Simulation summary

Y10PdAl3 (P63/mmc, no. 194) | DFT-r2SCAN | interstitial electron count per f.u. 0.71